- dilithium peroxide (LiO) (space group P-6m2, hexagonal): r²SCAN unit cell volume (4 atoms) 32.46 Å³